Computed values

1. intermetallic Mg14CoZn (Amm2): r2SCAN (remark: metallic, and in good metals electrons carry most of the heat) bulk over shear modulus 1.71, longitudinal sound speed 5.72 km/s, transverse sound speed 3.27 km/s, mean sound speed 3.64 km/s, Debye temperature 393 K, minimum lattice thermal conductivity 0.90 W/(m K)
2. yttrium copper arsenide (Y2CuAs) (Amm2): r2SCAN (remark: metallic, and in good metals electrons carry most of the heat) bulk over shear modulus 1.58, longitudinal sound speed 5.10 km/s, transverse sound speed 2.99 km/s, mean sound speed 3.31 km/s, Debye temperature 352 K, minimum lattice thermal conductivity 0.78 W/(m K)
3. intermetallic Sr2Pd4AlSn3 (P-4m2): r2SCAN (remark: metallic, and in good metals electrons carry most of the heat) bulk over shear modulus 3.85, longitudinal sound speed 3.91 km/s, transverse sound speed 1.72 km/s, mean sound speed 1.94 km/s, Debye temperature 205 K, minimum lattice thermal conductivity 0.51 W/(m K)
4. calcium magnesium rhodium arsenide (Ca2MgRh3As4) (P-4m2): r2SCAN (remark: metallic, and in good metals electrons carry most of the heat) bulk over shear modulus 3.92, longitudinal sound speed 4.69 km/s, transverse sound speed 2.05 km/s, mean sound speed 2.31 km/s, Debye temperature 259 K, minimum lattice thermal conductivity 0.69 W/(m K)
5. intermetallic FeNiCu2 (P4mm): r2SCAN (remark: metallic, and in good metals electrons carry most of the heat) bulk over shear modulus 2.50, longitudinal sound speed 5.49 km/s, transverse sound speed 2.80 km/s, mean sound speed 3.14 km/s, Debye temperature 416 K, minimum lattice thermal conductivity 1.2 W/(m K)
6. intermetallic Fe4Ni7Rh (P-1): r2SCAN (remark: metallic, and in good metals electrons carry most of the heat) bulk over shear modulus 2.36, longitudinal sound speed 5.89 km/s, transverse sound speed 3.07 km/s, mean sound speed 3.43 km/s, Debye temperature 455 K, minimum lattice thermal conductivity 1.3 W/(m K)
7. NdRh2B2C (I4/mmm): r2SCAN (remark: metallic, and in good metals electrons carry most of the heat) bulk over shear modulus 3.17, longitudinal sound speed 5.91 km/s, transverse sound speed 2.79 km/s, mean sound speed 3.13 km/s, Debye temperature 400 K, minimum lattice thermal conductivity 1.2 W/(m K)
8. GdNiO3 (R-3c): r2SCAN+U (remark: metallic, and in good metals electrons carry most of the heat) bulk over shear modulus 2.43, longitudinal sound speed 5.96 km/s, transverse sound speed 3.07 km/s, mean sound speed 3.44 km/s, Debye temperature 464 K, minimum lattice thermal conductivity 1.4 W/(m K)
9. intermetallic Y2CoAl3 (P63/mmc): r2SCAN (remark: metallic, and in good metals electrons carry most of the heat) bulk over shear modulus 1.45, longitudinal sound speed 5.99 km/s, transverse sound speed 3.60 km/s, mean sound speed 3.98 km/s, Debye temperature 445 K, minimum lattice thermal conductivity 1.0 W/(m K)
10. NbFe4Sn (F-43m): r2SCAN (remark: metallic, and in good metals electrons carry most of the heat) bulk over shear modulus 1.92, longitudinal sound speed 5.65 km/s, transverse sound speed 3.13 km/s, mean sound speed 3.49 km/s, Debye temperature 430 K, minimum lattice thermal conductivity 1.1 W/(m K)
11. Tl2MnAs2S5 (Cmce): r2SCAN bulk over shear modulus 1.64, longitudinal sound speed 2.65 km/s, transverse sound speed 1.53 km/s, mean sound speed 1.70 km/s, Debye temperature 173 K, minimum lattice thermal conductivity 0.37 W/(m K)
12. LiLa2SbO6 (P21/c): r2SCAN bulk over shear modulus 1.70, longitudinal sound speed 5.19 km/s, transverse sound speed 2.98 km/s, mean sound speed 3.31 km/s, Debye temperature 421 K, minimum lattice thermal conductivity 1.1 W/(m K)
13. CdRb2P2Se6 (P21/c): r2SCAN+rVV10 bulk over shear modulus 2.10, longitudinal sound speed 2.81 km/s, transverse sound speed 1.52 km/s, mean sound speed 1.69 km/s, Debye temperature 164 K, minimum lattice thermal conductivity 0.34 W/(m K)
14. neodymium uranium sulfide (Nd2US5) (Pnma): r2SCAN bulk over shear modulus 1.86, longitudinal sound speed 4.61 km/s, transverse sound speed 2.58 km/s, mean sound speed 2.87 km/s, Debye temperature 301 K, minimum lattice thermal conductivity 0.67 W/(m K)
15. AgCuPO4 (P21/c): r2SCAN bulk over shear modulus 2.84, longitudinal sound speed 4.77 km/s, transverse sound speed 2.34 km/s, mean sound speed 2.62 km/s, Debye temperature 344 K, minimum lattice thermal conductivity 1.0 W/(m K)
16. HfNiRu2B (P4/mmm): r2SCAN (remark: metallic, and in good metals electrons carry most of the heat) bulk over shear modulus 1.92, longitudinal sound speed 5.96 km/s, transverse sound speed 3.31 km/s, mean sound speed 3.68 km/s, Debye temperature 466 K, minimum lattice thermal conductivity 1.3 W/(m K)